First-principles data

SrMgPd2 [R-3m] was studied in DFT-HSE06, where its cell volume V (hexagonal axes, Z = 3) equals 280.4 Å³.
HfPtSi [Pnma] was studied in DFT-PBE, where its cell volume V (Z = 4) equals 195.4 Å³.
Within DFT-r2SCAN, CuSiO3·H2O [R-3] is found to have a cell volume V (hexagonal axes) of 1428 Å³ and a number of atoms in the cell of 144.
Within PET-OMAD-S (machine-learned potential), SrPt2AlGe [P4/nmm] is found to have a cell volume V of 191.7 Å³ and a number of atoms in the cell of 10.
Within DFT (LDA), Si4Ge3 [C2/m] is found to have a cell volume V (14 atoms) of 262.4 Å³ and a volume per atom of 18.75 Å³.
Within DFT-r2SCAN, Ba3CaRu2O9 [P63/mmc] is found to have a cell volume V (30 atoms) of 440.7 Å³.
Within DFT (LDA), Cu2AlGaO4 [P-3m1] is found to have a cell volume V (8 atoms) of 81.40 Å³.
Ba2Cd3AuGe4 [C222] was studied in DFT-PBEsol, where its cell volume V (20 atoms) equals 469.5 Å³.